1. Mn2O3 (space group R-3): r2SCAN+U cell volume V (hexagonal axes, Z = 6) 308.1 Å³
2. AgTaZn6 (space group P4/mmm, tetragonal): BEEF-vdW cell volume V 126.5 Å³, number of atoms in the cell 8
3. GaHf2P (space group P6_3/mmc, hexagonal): DFT (r2SCAN) cell volume V 151.8 Å³, number of atoms in the cell 8
4. AuN2P (space group I-42d, tetragonal): DFT (PBEsol) cell volume V (16 atoms) 176.6 Å³
5. BCNi2 (space group P2_1/m, monoclinic): DFT (r2SCAN) cell volume V 64.33 Å³, number of atoms in the cell 8, volume per atom 8.042 Å³
6. MgAg (space group Pm-3m): vdW-DF-cx cell volume V (2 atoms) 35.98 Å³
7. Ba2InO6P (space group Fm-3m, cubic): HISS+SOC cell volume V 481.8 Å³, number of atoms in the cell 40
8. AgLaSn (space group P6_3/mmc, hexagonal): DFT (r2SCAN) cell volume V 163.3 Å³, number of formula units Z 2